Simulation summary

FeSi-type GaPd / DFT (r2SCAN) / total magnetic moment 0.00 μB per formula unit
orthorhombic Rh₄₈W₁₅Mg in Fmm2, No. 42 / DFT (r2SCAN) / magnetic moment 0.00 μB per formula unit
monoclinic Nb₇TiLi₂₄O₃₂ in Cm, No. 8 / DFT (r2SCAN) (remark: the magnetic order is undecided) / net moment per formula unit 1.00 μB
Ti3FeSi4 in R3 / optB88-vdW (remark: another spin order may be lower) / net magnetic moment 0.59 μB per formula unit
monoclinic InS₂ in C2/m, No. 12 / r²SCAN+rVV10 / magnetic moment per formula unit 0.00 μB
monoclinic SnBa₂S₄ in P2₁/c, No. 14 / DFT (r2SCAN) / magnetic moment 0.00 μB per formula unit
orthorhombic VHf₃O₈ in Pmm2, No. 25 / WC (remark: another spin order may be lower) / total magnetic moment per formula unit 1.00 μB
monoclinic ScCu₅S₄ in P2/m, No. 10 / DFT (r2SCAN) / net moment 0.00 μB/formula unit
monoclinic SbAsTe₂I₂ in C2/m, No. 12 / r²SCAN+rVV10 / magnetic moment 0.00 μB per formula unit
Heusler MnNi₂Ge in Fm3̄m, No. 225 / DFT (r2SCAN) / total spin moment 4.34 μB per formula unit
monoclinic Cu₂MnKF₇ in C2/m, No. 12 / DFT (r2SCAN) (remark: another spin order may be lower) / total magnetic moment 6.23 μB/formula unit
tetragonal Au₅RbCs₄ in P4/mmm, No. 123 / DFT (r2SCAN) / total spin moment per formula unit 0.00 μB